1. tetragonal Pt2Co3Si5 (P4/mmm): PBEsol density of electronic states g(E) within roughly 0.2 eV on either side of the Fermi level 0.697 states/eV per atom
2. tetragonal MnWAs (P4/nmm): revTPSS (remark: not the ground state) density of electronic states g(E) within roughly 0.2 eV on either side of the Fermi level 0.732 states/eV per atom, spin polarisation of the electronic states near the Fermi level -37.69 %, maximum site-projected spin moment 3.318 Bohr magnetons